Computed values

r2SCAN run on NaMnF3 (sodium trifluoromanganate) (P1, #1) finished: density = 3.41 g/cm³, cohesive energy = 4.30 eV/atom; vs expt.: NaMnF3 (Pnma): density 3.508 g/cm³ (X-ray density)
r2SCAN+rVV10 run on Mn4CrS5 (C222_1, #20) finished: density = 3.46 g/cm³, energy above competing phases = 78 meV/atom, cohesive energy = 4.29 eV/atom
r2SCAN run on cubic zinc monoselenide finished: density = 5.27 g/cm³, cohesive energy = 2.85 eV/atom; vs expt.: density 5.27 g/cm³ (300 K), cohesive energy 2.58 eV per atom (heats of formation)
r2SCAN run on Li8Sb2O9 (P-1) finished: density = 3.89 g/cm³, energy above competing phases = 20 meV/atom, cohesive energy = 4.29 eV/atom
r2SCAN run on NaCaSb (P-62m) finished: density = 3.54 g/cm³, cohesive energy = 2.86 eV/atom
r2SCAN run on CsRbAu2Cd (Imm2, #44) finished: density = 7.39 g/cm³, energy above competing phases = 53 meV/atom, cohesive energy = 2.12 eV/atom, states at Fermi level = 0.41 per eV per atom
r2SCAN run on Ba3Ge2S (Cmmm, #65) finished: density = 4.79 g/cm³, energy above competing phases = 51 meV/atom, cohesive energy = 4.04 eV/atom, states at Fermi level = 0.27 per eV per atom
PBEsol run on Sn2Sb12P7 (P-3, #147) finished: density = 6.24 g/cm³, states at Fermi level = 0.48 per eV per atom
r2SCAN run on PdPtSi (P-62m, #189) finished: density = 12.67 g/cm³, cohesive energy = 5.55 eV/atom, states at Fermi level = 0.17 per eV per atom
r2SCAN run on MoZrN2 (P4/nmm, #129) finished: density = 8.092 g/cm³, mean distance to the nearest neighbour = 2.195 Å, lattice constant a = 3.114 Å, lattice constant c = 9.108 Å, mean distance from the Mo site to its 6 nearest neighbours = 2.221 Å
r2SCAN+D4 run on P4S5 (P21/m) finished: density = 2.26 g/cm³, energy above competing phases = 19 meV/atom; vs expt.: density 2.26 g/cm³ (β, single crystal, X-ray density, X-ray diffraction)
r2SCAN run on Li2CdPb (Fm-3m, #225) finished: density = 7.05 g/cm³, energy above competing phases = 3 meV/atom, cohesive energy = 2.06 eV/atom, states at Fermi level = 0.30 per eV per atom
r2SCAN run on TcRhAlSi (Pmma, #51) finished: density = 8.18 g/cm³, energy above competing phases = 85 meV/atom, cohesive energy = 5.75 eV/atom, states at Fermi level = 0.48 per eV per atom
r2SCAN+rVV10 run on CsRb2YBr6 (Pc, #7) finished: density = 3.70 g/cm³, energy above competing phases = 24 meV/atom, cohesive energy = 3.67 eV/atom
r2SCAN run on Li10Ge5IrO18 (C2) finished: density = 4.88 g/cm³, cohesive energy = 4.65 eV/atom, states at Fermi level = 0.199 per eV per atom
r2SCAN run on YPtAl2 (Cmcm, #63) finished: density = 7.37 g/cm³, energy above competing phases = -29 meV/atom, cohesive energy = 5.33 eV/atom, states at Fermi level = 0.32 per eV per atom